formula & space group & functional & result \\
\hline
AuNiO$_{2}$ & R-3m, #166 & r²SCAN+U & interband ε2 (3 eV) 5.0; interband ε2 (5 eV) 8.3 \\
P$_{2}$Sc$_{6}$Se$_{3}$Si & C2/m, #12 & DFT (r2SCAN) & interband ε2 (3 eV) 8.4; interband ε2 (5 eV) 8.9 \\
ScIr5Al4 & P4/mmm & DFT (r2SCAN) & interband ε2 (3 eV) 12; interband ε2 (5 eV) 10 \\
La$_{3}$PTe$_{2}$ & P-3m1, #164 & r²SCAN+rVV10 & interband ε2 (3 eV) 5.1; interband ε2 (5 eV) 8.8 \\
AlHfIr$_{2}$La & I-4m2, #119 & DFT (r2SCAN) & interband ε2 (0.5 eV) 46; interband ε2 (0.75 eV) 54; interband ε2 (1 eV) 34; interband ε2 (1.25 eV) 21; interband ε2 (1.5 eV) 18; interband ε2 (2 eV) 13 \\
InNiRu$_{2}$Sc$_{4}$ & R-3m, #166 & DFT (r2SCAN) & interband ε2 (3 eV) 14; interband ε2 (5 eV) 9.5 \\
AlIr$_{5}$Sc$_{6}$ & Immm, #71 & DFT (r2SCAN) & interband ε2 (0.5 eV) 67; interband ε2 (0.75 eV) 117; interband ε2 (1 eV) 85; interband ε2 (1.25 eV) 39; interband ε2 (1.5 eV) 24; interband ε2 (2 eV) 11 \\
Au$_{4}$In$_{2}$Pd & Cmmm, #65 & DFT (r2SCAN) & interband ε2 (0.5 eV) 75; interband ε2 (0.75 eV) 61; interband ε2 (1 eV) 46; interband ε2 (1.25 eV) 28; interband ε2 (1.5 eV) 18; interband ε2 (2 eV) 14 \\
HfIrMgPd & F-43m, #216 & DFT (r2SCAN) & interband ε2 (0.5 eV) 48; interband ε2 (0.75 eV) 48; interband ε2 (1 eV) 37; interband ε2 (1.25 eV) 26; interband ε2 (1.5 eV) 12; interband ε2 (2 eV) 7.6 \\
CaIn$_{2}$La$_{2}$Ni$_{4}$ & C2/m, #12 & DFT (r2SCAN) & interband ε2 (3 eV) 12; interband ε2 (5 eV) 5.5 \\
FeP$_{2}$RuSc & I-4m2, #119 & DFT (r2SCAN) & interband ε2 (0.5 eV) 30; interband ε2 (0.75 eV) 30; interband ε2 (1 eV) 29; interband ε2 (1.25 eV) 20; interband ε2 (1.5 eV) 20; interband ε2 (2 eV) 13 \\
Nb$_{2}$PdPt$_{9}$ & P4/mmm, #123 & DFT (r2SCAN) & interband ε2 (3 eV) 26; interband ε2 (5 eV) 6.8 \\
BaCaPd2Al4 & Amm2 & DFT (r2SCAN) & interband ε2 (3 eV) 9.6; interband ε2 (5 eV) 4.6 \\
Ga$_{2}$Sn$_{4}$Sr$_{3}$ & C2/m, #12 & DFT (r2SCAN) & interband ε2 (0.5 eV) 19; interband ε2 (0.75 eV) 20; interband ε2 (1 eV) 20; interband ε2 (1.25 eV) 19; interband ε2 (1.5 eV) 22; interband ε2 (2 eV) 22 \\
Cu$_{2}$GaIrSc$_{4}$ & R-3m, #166 & DFT (r2SCAN) & interband ε2 (0.5 eV) 74; interband ε2 (0.75 eV) 44; interband ε2 (1 eV) 25; interband ε2 (1.25 eV) 15; interband ε2 (1.5 eV) 14; interband ε2 (2 eV) 12 \\
Ga$_{5}$Mg & C2/m, #12 & DFT (r2SCAN) & interband ε2 (0.5 eV) 179; interband ε2 (0.75 eV) 115; interband ε2 (1 eV) 79; interband ε2 (1.25 eV) 50; interband ε2 (1.5 eV) 36; interband ε2 (2 eV) 25 \\
Mg$_{12}$RhZn$_{6}$ & R-3, #148 & DFT (r2SCAN) & interband ε2 (3 eV) 8.2; interband ε2 (5 eV) 2.0 \\
CaGa$_{5}$Pd$_{3}$ & Cmcm, #63 & DFT (r2SCAN) & interband ε2 (0.5 eV) 71; interband ε2 (0.75 eV) 58; interband ε2 (1 eV) 46; interband ε2 (1.25 eV) 35; interband ε2 (1.5 eV) 25; interband ε2 (2 eV) 15 \\
Hf6Ni2S & C2/m & DFT (r2SCAN) & interband ε2 (0.5 eV) 67; interband ε2 (0.75 eV) 45; interband ε2 (1 eV) 36; interband ε2 (1.25 eV) 27; interband ε2 (1.5 eV) 22; interband ε2 (2 eV) 18 \\
ordered W$_{0.25}$Mo$_{0.75}$B & Imm2, #44 & DFT (r2SCAN) & interband ε2 (3 eV) 13; interband ε2 (5 eV) 16 \\
BaPd5Al2 & Immm & DFT (r2SCAN) & interband ε2 (0.5 eV) 35; interband ε2 (0.75 eV) 32; interband ε2 (1 eV) 27; interband ε2 (1.25 eV) 25; interband ε2 (1.5 eV) 23; interband ε2 (2 eV) 20 \\
AgSe$_{2}$ & Pnnm, #58 & DFT (r2SCAN) & interband ε2 (0.5 eV) 13; interband ε2 (0.75 eV) 13; interband ε2 (1 eV) 6.8; interband ε2 (1.25 eV) 3.4; interband ε2 (1.5 eV) 2.6; interband ε2 (2 eV) 2.4 \\
MnNiPtTa & Pmmm, #47 & DFT (r2SCAN) & interband ε2 (3 eV) 25; interband ε2 (5 eV) 9.1 \\
DyIrSi & Pnma, #62 & DFT (r2SCAN) & interband ε2 (0.5 eV) 26; interband ε2 (0.75 eV) 22; interband ε2 (1 eV) 22; interband ε2 (1.25 eV) 23; interband ε2 (1.5 eV) 20; interband ε2 (2 eV) 13 \\